Na2Au9Zn8 in R-3m by r2SCAN -> density 11.53 g/cm3, formation energy with respect to competing phases 54 meV/atom, cohesive energy 2.56 eV atom⁻¹, DOS at E_F 0.27 per eV per atom
La3Ga in Pm-3m by r2SCAN -> density 6.73 g/cm3, formation energy with respect to competing phases 64 meV/atom, cohesive energy 3.97 eV atom⁻¹, DOS at E_F 1.44 per eV per atom
TcPdBr6 in C2/m by r²SCAN+rVV10 -> density 4.99 g/cm3, cohesive energy 2.97 eV atom⁻¹
BiRh2Sb in Pmn21 by r2SCAN -> density 11.38 g/cm3, formation energy with respect to competing phases 14 meV/atom, cohesive energy 4.28 eV atom⁻¹, DOS at E_F 0.38 per eV per atom
RuMnBaH6 in Cc by r2SCAN -> density 4.82 g/cm3, formation energy with respect to competing phases -28 meV/atom, cohesive energy 3.24 eV atom⁻¹
TiCoLaSrO6 in R-3 by r²SCAN+U -> density 6.27 g/cm3, formation energy with respect to competing phases -4 meV/atom
IrTeBr in Pmn21 by r²SCAN+rVV10 -> density 8.90 g/cm3, cohesive energy 4.01 eV atom⁻¹, DOS at E_F 0.012 per eV per atom
ordered RaBa0.5Ca0.5Bi in Immm by r²SCAN+rVV10 -> density 6.58 g/cm3, formation energy with respect to competing phases 53 meV/atom, cohesive energy 3.07 eV atom⁻¹, DOS at E_F 0.38 per eV per atom
ScNiC2 in P4/nmm by r2SCAN -> density 5.22 g/cm3, formation energy with respect to competing phases 19 meV/atom, cohesive energy 6.35 eV atom⁻¹, DOS at E_F 0.42 per eV per atom
Au3O in P63/m by r2SCAN -> density 15.87 g/cm3, cohesive energy 2.92 eV atom⁻¹, DOS at E_F 0.354 per eV per atom
ZrCu2F10 in P-6m2 by r2SCAN -> density 3.87 g/cm3, formation energy with respect to competing phases 75 meV/atom, cohesive energy 4.22 eV atom⁻¹
Ca2FeGaO5 in Ima2 by r2SCAN -> density 4.30 g/cm3, formation energy with respect to competing phases -1 meV/atom, cohesive energy 5.41 eV atom⁻¹
Li5Na in P-62m by PBEsol -> density 0.701 g/cm3, mean nearest-neighbour (NN) spacing 3.133 angstrom, lattice parameter a 5.537 angstrom, length of lattice vector c 5.149 angstrom, average nearest-neighbor distance around Na (CN = 12) 3.214 angstrom, average nearest-neighbor distance around Li (CN = 12) 3.178 angstrom
BeCdSSe in P3m1 by PBEsol -> density 4.675 g/cm3, mean nearest-neighbour (NN) spacing 2.233 angstrom, lattice parameter a 3.842 angstrom, length of lattice vector c 6.458 angstrom, mean bond length between the Be site and its 4 nearest neighbours 2.258 angstrom
Ag2InGa in P4/mmm by r2SCAN -> density 8.841 g/cm3, mean nearest-neighbour (NN) spacing 2.958 angstrom, lattice parameter a 4.183 angstrom, length of lattice vector c 4.297 angstrom, mean bond length between the Ga site and its 12 nearest neighbours 2.985 angstrom
4H-SnS2 by r²SCAN+rVV10 -> density 4.38 g/cm3, formation energy with respect to competing phases -86 meV/atom, cohesive energy 3.73 eV atom⁻¹; vs measured: SnS2 (P-3m1): cohesive energy 3.49 eV per atom (heats of formation); SnS2 (α): density 4.5 g/cm³
ZnBaSb2 in P21/m by r²SCAN+rVV10 -> density 6.18 g/cm3, formation energy with respect to competing phases -3 meV/atom, cohesive energy 3.13 eV atom⁻¹, DOS at E_F 0.07 per eV per atom; vs measured: ZnBaSb2 (SrZnBi2 type, I4/mmm): density 6.12 g/cm³ (single crystal, X-ray density, X-ray diffraction)
Ni2CaSiAs in P4/nmm by r²SCAN+rVV10 -> density 5.60 g/cm3, formation energy with respect to competing phases 121 meV/atom, cohesive energy 4.70 eV atom⁻¹, DOS at E_F 0.57 per eV per atom
Al3Ni5Si2 in I4/m by PBE -> density 6.13 g/cm3, formation energy with respect to competing phases 32 meV/atom, cohesive energy 4.88 eV atom⁻¹, DOS at E_F 0.35 per eV per atom
Li8NS in Pm-3m by r2SCAN -> density 1.13 g/cm3, cohesive energy 2.40 eV atom⁻¹, DOS at E_F 0.276 per eV per atom
Rb2CO3 in P63/mcm by PBE -> density 3.54 g/cm3, formation energy with respect to competing phases 73 meV/atom, cohesive energy 4.80 eV atom⁻¹; vs measured: Rb2CO3 (P21/c): density 3.468 g/cm³
TiK2SiO5 in P1 by r2SCAN -> density 2.50 g/cm3, formation energy with respect to competing phases 36 meV/atom, cohesive energy 5.60 eV atom⁻¹
NiCoTbSi6 in Cmcm by r2SCAN -> density 5.41 g/cm3, DOS at E_F 0.21 per eV per atom
rock-salt YTe in Fm-3m by r²SCAN+rVV10 -> density 6.22 g/cm3, cohesive energy 4.97 eV atom⁻¹, DOS at E_F 0.561 per eV per atom